First-principles data

With HSE06, we obtain for rhombohedral TlGaF₆ (R3̄) a calculated widest gap near the Fermi level of 5.001 eV and a calculated gap between filled and empty levels of 5.001 eV.